First-principles data

Ga4IrPtSr2 (Amm2, #38) / r²SCAN / energy above the convex hull: 24 meV per atom / cohesive energy (E_coh): 4.19 eV per atom / N(EF): 0.43 per eV per atom / bare electronic specific heat coefficient γ: 8.16 mJ/(mol K²) / theoretical density: 8.09 g/cm^3 / formation energy per atom including spin-orbit coupling: -0.708 eV per atom
V4Ru5Ir (C2/m) / r²SCAN / energy above the convex hull: 33 meV per atom / cohesive energy (E_coh): 6.05 eV per atom / N(EF): 0.65 per eV per atom / bare electronic specific heat coefficient γ: 15.2 mJ/(mol K²) / theoretical density: 11.07 g/cm^3 / formation energy per atom including spin-orbit coupling: -0.321 eV per atom
FeMoNbV (F-43m, #216) / r²SCAN / energy above the convex hull: 118 meV per atom / cohesive energy (E_coh): 5.36 eV per atom / N(EF): 0.58 per eV per atom / bare electronic specific heat coefficient γ: 5.48 mJ/(mol K²) / theoretical density: 8.33 g/cm^3
B7MoY3 (Cmcm, #63) / r²SCAN / energy above the convex hull: 0.0 meV per atom / cohesive energy (E_coh): 6.22 eV per atom / N(EF): 0.17 per eV per atom / bare electronic specific heat coefficient γ: 4.4 mJ/(mol K²) / theoretical density: 5.52 g/cm^3
YbGa2H2 (P-3m1) / r²SCAN / energy above the convex hull: 17 meV per atom / cohesive energy (E_coh): 2.92 eV per atom / N(EF): 0.12 per eV per atom / bare electronic specific heat coefficient γ: 1.40 mJ/(mol K²) / theoretical density: 7.74 g/cm^3 / formation energy per atom including spin-orbit coupling: -0.439 eV per atom
SrPdCuAs2 (P4/nmm) / r²SCAN / energy above the convex hull: 12 meV per atom / cohesive energy (E_coh): 3.83 eV per atom / N(EF): 0.28 per eV per atom / bare electronic specific heat coefficient γ: 3.30 mJ/(mol K²) / theoretical density: 6.95 g/cm^3
FeNi12Ti3 (P4/mmm, #123) / r²SCAN / energy above the convex hull: 19 meV per atom / cohesive energy (E_coh): 5.02 eV per atom / N(EF): 0.27 per eV per atom / bare electronic specific heat coefficient γ: 10.1 mJ/(mol K²) / theoretical density: 8.33 g/cm^3
Al3C3Mo4Ti2 (C2/c, #15) / r²SCAN / energy above the convex hull: 100 meV per atom / cohesive energy (E_coh): 5.90 eV per atom / N(EF): 0.43 per eV per atom / bare electronic specific heat coefficient γ: 12.1 mJ/(mol K²) / theoretical density: 6.21 g/cm^3